Computed values

optB88-vdW run on matlockite-type BaFCl (space group P4/nmm), at 6 GPa finished: calculated minimum vertical band gap = 5.188 eV
r2SCAN run on LaSmThAl6 (space group P6mm) (remark: 4f levels left out) finished: calculated energy gap = 0.0 eV
r2SCAN run on GeSi5 (space group Imm2), shear strain of +1.2% between the [100] and [001] directions finished: average nearest-neighbor distance ⟨dNN⟩ = 2.358 Å, shortest Ge–X distance (X in the first shell) = 2.385 Å, maximum first-shell bond length around germanium = 2.403 Å
PBEsol run on CsO (space group P63/mmc) finished: c33 = 26.03 GPa, c44 = 12.31 GPa, Hill-averaged Poisson ratio = 0.420
PBEsol run on zinc-blende BP (space group F-43m), (1 1 0) facet, 16.0 Å thick layer finished: calculated energy gap = 0.3 eV; vs measured: bulk BP (F-43m): band gap 2.1 eV (indirect)
HSE06 run on Ra2BiTaO6 (space group I4/mmm) finished: calculated energy gap = 4.0 eV
r2SCAN run on LiMgNb3O9 (space group P3c1) finished: magnetic moment = 0.0 μ_B/atom
r2SCAN run on quartz-type BAsO4 (space group P3121) finished: magnetic moment = 0.0 μ_B/atom
r2SCAN+rVV10 run on Rb2ZrSnTe4 (space group Ama2) finished: heat of formation = -0.9 eV per atom
r2SCAN run on K4FeTe3O12 (space group R3m) finished: theoretical density = 4.90 g cm⁻³, decomposition energy ΔEd (compound minus competing phases) = 32 meV atom⁻¹, cohesive energy (E_coh) = 3.91 eV per atom
r2SCAN+rVV10 run on MgGeO2(OH)2 (space group Fdd2) finished: calculated smallest valence-to-conduction band separation at the same k-point = 3.96 eV
HSE06+D3(BJ)-ATM run on K6Si2O7 (space group P21/c), neutral point defect H_i, 30-atom supercell finished: calculated width of the largest electronic gap close to EF = 3.822 eV, calculated energy of the lowest unoccupied state relative to the highest occupied state = 0.895 eV, total spin moment ms of the cell = 1 μ_B, largest local magnetic moment (spin contribution) = 0.073 μ_B
PBE run on Ir2CuAl (space group P3m1) finished: calculated energy gap = 0.0 eV
r2SCAN run on PdP2Br2 (space group P21/c) finished: heat of formation = -0.5 eV per atom
r2SCAN run on Sr2MnOsO6 (space group I-4) (remark: the magnetic order is undecided) finished: magnetic moment = 0.4 μ_B/atom
GFN1-xTB (tight binding) run on fcc Cu, uniaxial [111] strain of +1% finished: strain energy = 0.093 meV atom⁻¹, σ (uniaxial, tension positive) = 0.392 GPa